PbGe₃Se₄ in R3m was studied in r2SCAN+rVV10, where its net magnetic moment per formula unit equals 0.00 μB. Within GGA-PBEsol, olivine LiFeAsO4 in Pnma (remark: not the ground state) is found to have a net magnetic moment per formula unit of 4.01 μB. Within r²SCAN, Ga₄AuPd in R-3m is found to have a net magnetic moment per formula unit of 0.00 μB. Within r2SCAN+rVV10, RbCd4P3 in P4/mmm is found to have a net magnetic moment per formula unit of 0.00 μB. Within r2SCAN+rVV10, In₂AgLiSe₄ in P222₁ is found to have a net magnetic moment per formula unit of 0.00 μB. tetragonal thallium indium selenide was studied in r2SCAN+rVV10, where its net magnetic moment per formula unit equals 0.00 μB. Ti₅Hg₂O₁₂ in C2 was studied in GGA-PBE, where its net magnetic moment per formula unit equals 0.00 μB. CrLi₃H₆ in C2/m was studied in DFT-LDA (remark: another spin order may be lower), where its net magnetic moment per formula unit equals 3.0 μB. Within GGA-PBE, MnIr2 in Pnma is found to have a net magnetic moment per formula unit of 0.00 μB. Au₂BaSiSe₄ in I222 was studied in r²SCAN, where its net magnetic moment per formula unit equals 0.00 μB. Within r²SCAN, Ti4AlGe6Si in Pmm2 is found to have a net magnetic moment per formula unit of 0.00 μB. GdTeI in Pmmn was studied in r2SCAN+rVV10, where its net magnetic moment per formula unit equals 0.00 μB.